Calculated properties

crystal & space group & case & theory & result \\
\hline
ordered GeTe0.8Se0.2 & I4/mmm & - & HSE06 & least vertical distance from the electrons' band to the next, near its edge, in HSE06, up to 5 eV 0.05 eV \\
HfGe2 & P6222 & (0001) surface, 21.0 Å film & r2SCAN & work function 3.76 eV \\